Simulation summary

Compound; Symmetry; Method; Remark; Result
cubic Laves phase YPt2; -; PBE; -; "cell volume 454.6 Å³; number of atoms in the cell 24; volume per atom 18.94 Å³"
Ga4TeSeS2; P3m1, #156; r2SCAN+D3(BJ)+SOC; -; "cell volume 194.9 Å³; number of atoms in the cell 8"
defect chalcopyrite CoGa2S4; -; r2SCAN; -; cell volume (Z = 2) 289.4 Å³
NbTi3Si4; Pmm2; PBEsol; -; "volume of the conventional unit cell 118.8 Å³; number of atoms in the cell 8"
vacancy-ordered double perovskite Cs2HfI6; -; MACE-MPA-0 (machine-learned potential); -; "unit cell volume 1738 Å³; number of formula units Z 4; volume per atom 48.28 Å³"
RhCu3Al8; C2, #5; PBE; -; "conventional cell volume 363.0 Å³; number of formula units Z 2"
HfNbO4; I41/a, #88; PBE; -; "conventional cell volume 270.4 Å³; number of atoms in the cell 24"
K2NiCl4; I4/mmm, #139; PBEsol; doubtful; "unit cell volume 335.4 Å³; number of atoms in the cell 14; volume per atom 23.95 Å³"
Au2Hg2Sc2TeS5; P1; PET-OMAD-S (machine-learned potential); -; "cell volume V 292.8 Å³; number of formula units Z 1"
MnFe2Ge2; Pmma, #51; r2SCAN; -; unit cell volume (10 atoms) 140.8 Å³
clinopyroxene MgGeO3; C2/c; r2SCAN; -; "volume of the conventional unit cell 434.8 Å³; number of formula units Z 8"
NbP; P63/mmc; PET-MAD-S 1.6 (machine-learned potential); -; "volume of the conventional unit cell 63.75 Å³; number of formula units Z 2"
Zr4FeCo; I422, #97; r2SCAN; -; unit cell volume (12 atoms) 224.9 Å³
MgHfAs2; R-3m; r2SCAN; -; unit cell volume (hexagonal axes, Z = 3) 246.4 Å³
ZnSiO3; C2/m, #12; r2SCAN; -; "cell volume 188.8 Å³; number of atoms in the cell 20"
Hf3WC4; C2/m, #12; PBEsol; -; "cell volume V 185.4 Å³; number of formula units Z 2"
ZnGeS2; R-3m, #166; LDA; -; "volume of the unit cell (hexagonal axes, Z = 3) 204.1 Å³; volume per atom 17.00 Å³"
Pt2GeSi; Pmc21, #26; PBE; -; "unit cell volume 129.3 Å³; number of formula units Z 2"
Np2Ir3Sn; P63/mmc, #194; r2SCAN; -; "cell volume V 230.6 Å³; number of formula units Z 2"
AsCl3; R-3, #148; r2SCAN+D4; -; "unit cell volume (hexagonal axes) 746.9 Å³; number of formula units Z 6; volume per atom 31.12 Å³"
ordered In0.5Ga0.5Bi; C2/m, #12; PET-MAD-S 1.6 (machine-learned potential); -; "volume of the unit cell 452.1 Å³; number of atoms in the cell 16; volume per atom 28.26 Å³"
TiMnIrGe; F-43m, #216; PET-OMat-S (machine-learned potential); -; volume of the conventional unit cell (16 atoms) 216.7 Å³
CdHg11S12; Pm, #6; PBEsol; -; "volume of the conventional unit cell (Z = 1) 611.6 Å³; volume per atom 25.48 Å³"
Pr2Cu5Al5; Pmmm; r2SCAN; -; "conventional cell volume (Z = 1) 202.7 Å³; volume per atom 16.89 Å³"
Sr2Cu2BiSb; P-4m2, #115; SevenNet-0 (machine-learned potential); -; unit cell volume (12 atoms) 331.3 Å³
Ca6Se3S2; C2/m, #12; LDA; -; cell volume (22 atoms) 557.3 Å³
FeCo3Pd; Imm2, #44; MACE-MPA-0 (machine-learned potential); -; "unit cell volume 122.2 Å³; number of atoms in the cell 10"
In2TeSe; R3m, #160; PBE+D3(BJ); -; "unit cell volume (hexagonal axes) 382.6 Å³; number of formula units Z 3; volume per atom 31.89 Å³"
Ba2ZrTiO6; P4/mmm; PBE; -; unit cell volume (10 atoms) 143.1 Å³
Cs2AuI; P4/mmm, #123; r2SCAN+D3(BJ); -; unit cell volume (4 atoms) 171.3 Å³
B2 AlPt; -; LDA; -; "cell volume V 28.20 Å³; number of atoms in the cell 2"
Ba2SrAl2SnO9; P-3m1; PBEsol; -; "unit-cell volume 184.1 Å³; number of atoms in the cell 15"